DFT (PBEsol) gives HgZnO2 (space group I41/amd) a unit cell volume (16 atoms) of 194.5 Å³.
DFT (PBEsol) predicts that MgZn4CdO6 (space group #5) has a volume of the unit cell (Z = 2) of 299.8 Å³.
r2SCAN meta-GGA gives CrFeCoSi (space group F-43m) (remark: doubtful) a unit-cell volume (16 atoms) of 180.3 Å³ and a volume per atom of 11.27 Å³.
r2SCAN meta-GGA gives Ta2ReTc (space group #225) a unit cell volume (Z = 4) of 257.1 Å³.
PET-OMat-S (machine-learned potential) gives V3Sn5Ge (space group #5) a conventional cell volume of 341.2 Å³ and a number of atoms in the cell of 18.
r2SCAN meta-GGA gives Ca4PtCu (space group #15) a cell volume V of 691.0 Å³ and a number of atoms in the cell of 24.
DFT (PBEsol) predicts that Hf5Ga3 (space group P63/mcm) has a cell volume V of 303.8 Å³ and a number of formula units Z of 2.
r2SCAN meta-GGA predicts that MnTe (space group #216) has a unit cell volume (Z = 4) of 259.7 Å³.
DFT (PBEsol) gives Ni2Si3Ge (space group #224) a volume of the unit cell of 163.4 Å³ and a number of formula units Z of 2.
r2SCAN meta-GGA gives Sc2YAlN4 (space group #99) a unit cell volume of 94.00 Å³ and a number of formula units Z of 1.
HSE06 hybrid DFT gives TiIrGe (space group #187) a volume of the unit cell of 44.39 Å³, a number of formula units Z of 1 and a volume per atom of 14.80 Å³.
r²SCAN+rVV10 predicts that BaPb3F12 (space group #8) has a conventional cell volume of 444.8 Å³ and a number of formula units Z of 2.
PET-OMat-S (machine-learned potential) predicts that Y5Te (space group P4/mmm) has a volume of the unit cell (6 atoms) of 185.5 Å³.
DFT (PBEsol) predicts that BeMg2O3 (space group #44) has a unit cell volume (Z = 2) of 120.9 Å³.
SevenNet-0 (machine-learned potential) gives AgSbHF5 (space group I4mm) a cell volume of 312.1 Å³, a number of atoms in the cell of 16 and a volume per atom of 19.51 Å³.
MACE-MPA-0 (machine-learned potential) gives InGaAs2 (space group #26) a unit cell volume of 214.3 Å³ and a number of formula units Z of 2.